DFT results

Formula  Symmetry  System  Theory  Result
Mg4In3Ga2  -  (110) film, about 8 Å thick (on the ordered crystal's own axes), with Hg for the outermost In  MS1  work function 3.8 eV
tetragonal Tl2Ga2AlAs5  I-4m2, tetragonal  -  HSE06  volume 26 Å³/atom
orthorhombic AgSeH  Aem2, orthorhombic  -  r2SCAN+rVV10  volume 20 Å³/atom
Ti2Ta4C3Sb3  C2/c  -  r2SCAN  plasma frequency 3.84 eV; rms Fermi velocity 5.89 ×10⁵ m/s; resistivity times mean free path 20.6 ×10⁻¹⁶ Ω m²; lowest plasma frequency 3.70 eV; highest plasma frequency 4.10 eV; resistivity times mean free path along best axis 18.6 ×10⁻¹⁶ Ω m²